Calculated properties

r²SCAN+rVV10 predicts that Cs2SnSe2S in #12 has a distance to the next valence band of 0.00 eV.